Simulation summary

formula, symmetry, functional, heat of formation [eV atom⁻¹]
Li2HgGeS2Te2, "C2, #5", optPBE-vdW, -0.64